Calculated properties

Cs2TlCeF6 (space group #225)
functional: r2SCAN+U
magnetic moment per atom: 0.10 μ_B/atom

alpha-dinickel orthosilicate
functional: r2SCAN+U+rVV10
magnetic moment per atom: 0.00 μ_B/atom

TaNiGe (space group #62)
functional: OFR2
magnetic moment per atom: 0.00 μ_B/atom

C10H10N4O8U (space group P-1)
functional: r2SCAN+rVV10
magnetic moment per atom: 0.00 μ_B/atom